First-principles data

rVV10 gives TiP₂O₆F₂ (P-3m1) a minimum optical phonon frequency ω_min at the Γ point (imaginary modes negative) of -56.21 cm⁻¹.

r2SCAN gives LiPtGa (P6₃/mmc) (at the lattice parameters of ZrPtGa) a minimum optical phonon frequency ω_min at the Γ point (imaginary modes negative) of -90.14 cm⁻¹.

rVV10 predicts that AgHS (Aem2) (+1.5% biaxial strain in the (100) plane, other dimensions held) has a minimum optical phonon frequency ω_min at the Γ point (imaginary modes negative) of 48.22 cm⁻¹.

r2SCAN gives CaMgSeS (Amm2) (-3.6% uniaxial deformation along [010]) a minimum optical phonon frequency ω_min at the Γ point (imaginary modes negative) of -121.2 cm⁻¹.